{"formula": "ThCu4Au", "sg": "F-43m", "xc": "r2SCAN", "net magnetic moment per formula unit [μB]": 0.00}
{"formula": "Bi2ThO3F4", "sg": "P63/mmc", "xc": "r2SCAN", "magnetic moment [μB/formula unit]": 0.00}
{"formula": "Ti2AuZn6", "sg": "Cmmm", "xc": "r2SCAN", "magnetic moment [μB per formula unit]": 0.00}
{"formula": "Gd6PdZn3", "sg": "Immm", "xc": "r2SCAN", "total spin moment [μB/formula unit]": 49.44}
{"formula": "Ga5Ge2", "sg": "Cm", "xc": "r2SCAN", "total spin moment per formula unit [μB]": 0.00}
{"formula": "Fe6Co6NiPd", "sg": "Amm2", "xc": "BEEF-vdW", "remark": "another spin order may be lower", "magnetic moment per formula unit [μB]": 26.96}
{"formula": "MgRh6As4", "sg": "P-6m2", "xc": "PBE", "total magnetic moment [μB per formula unit]": 0.00}
{"formula": "beta-LiAl", "sg": "Fd-3m", "xc": "r2SCAN", "net magnetic moment [μB/formula unit]": 0.00}
{"formula": "CaGeO3 wollastonite", "xc": "r2SCAN", "net magnetic moment per formula unit [μB]": 0.00}
{"formula": "Ni2TeS2", "sg": "P-3", "xc": "r²SCAN+rVV10", "total magnetic moment [μB/formula unit]": 0.18}
{"formula": "YbPt", "sg": "Pnma", "xc": "r2SCAN", "net magnetic moment [μB per formula unit]": 0.00}
{"formula": "ThCr2Si2-type LaPd2As2", "xc": "r2SCAN", "magnetic moment [μB/formula unit]": 0.00}
{"formula": "UPd5Al2", "sg": "I4/mmm", "xc": "PBEsol+SOC", "magnetic moment [μB/formula unit]": 1.70}
{"formula": "MgAu3", "sg": "P63/mmc", "xc": "r2SCAN", "magnetic moment per formula unit [μB]": 0.00}
{"formula": "La2HfN3", "sg": "P-3m1", "xc": "r2SCAN", "net magnetic moment [μB per formula unit]": 0.00}
{"formula": "Hf3Zr2BSb3", "sg": "P63/mcm", "xc": "r²SCAN+rVV10", "magnetic moment [μB/formula unit]": 0.00}
{"formula": "ThBC", "sg": "Cmcm", "xc": "r2SCAN", "magnetic moment [μB per formula unit]": 0.00}
{"formula": "Li2CdI4", "sg": "I-42m", "xc": "HSEsol", "magnetic moment [μB per formula unit]": 0.00}
{"formula": "FeCo3Ga4", "sg": "Im-3m", "xc": "OFR2", "magnetic moment per formula unit [μB]": 0.23}
{"formula": "Co4Zn3", "sg": "I4/mmm", "xc": "r2SCAN", "net moment [μB/formula unit]": 6.62}
{"formula": "TiCr2Te5S", "sg": "Cm", "xc": "HISS", "remark": "another spin order may be lower", "total magnetic moment [μB per formula unit]": 5.38}
{"formula": "MgSiF6", "sg": "R-3", "xc": "r2SCAN", "magnetic moment [μB/formula unit]": 0.00}
{"formula": "Tl2TeO2F4", "sg": "C2/m", "xc": "r²SCAN+rVV10", "total magnetic moment [μB per formula unit]": 0.00}
{"formula": "Li4In3FeO8", "sg": "C2/m", "xc": "PBE+U", "remark": "another spin order may be lower", "total spin moment [μB per formula unit]": 4.99}